Q: What does r2SCAN meta-GGA give for InAl2NP2 (#119) ([001] axis strained uniaxially by -1.5%)?
A: The cell volume per atom is 17.7 A^3/atom.

Task: estimate the DFT (PBEsol) result for HfTi3Mn3Ir (#47).
Answer: mixing enthalpy with respect to Pmmm Hf4Mn3Ir and Pmmm Ti4Mn3Ir 21.39 meV per atom, VRH Poisson's ratio 0.310, aggregate compressional wave velocity V_P 5.571 km/s, speed of sound (shear waves, polycrystal) 2.922 km/s and Θ_D (elastic) 405.7 K

Task: estimate the r2SCAN meta-GGA result for Ca7Si3N2 (#10).
Answer: incompressibility 53 GPa

Q: What does r2SCAN+rVV10 give for FrGdTe2 (#166)?
A: The energy above the ground-state hull is 0.0 meV per atom, the density is 6.53 g/cm³ and the formation enthalpy with spin-orbit coupling is -1.603 eV atom⁻¹.

Q: What does r2SCAN+U give for Tl3PuBr6 (#14)?
A: The cell volume per atom is 37.2 A^3/atom.

Q: What does r2SCAN meta-GGA give for the (0 0 1) surface plane of Ta6MoPt (#139) (half a plane of MoPt termination above 2 Ta)?
A: The surface formation energy is 2.89 J/m^2.

Task: estimate the HSE06 hybrid DFT result for Gd2ZrO5 (#15).
Answer: maximum atomic magnetic moment μ_max 6.84 Bohr magnetons, net magnetization 0.00 T and ferromagnetic stabilization energy relative to the lowest competing magnetic order -1 meV per magnetic atom

Task: estimate the r2SCAN with HSE06 band edges result for the point defect Cl_O in La4SiO8 (#62) (defect on 8d at 0.0, 0.51, 0.26, under the growth conditions where it forms most easily).
Answer: formation energy in the +1 charge state with the Fermi level at the valence band maximum -1.82 eV